{"formula": "tetragonal Sc5IrZn4", "sg": "P4/mmm", "xc": "DFT (r2SCAN)", "g(EF) [per eV per atom]": 0.68}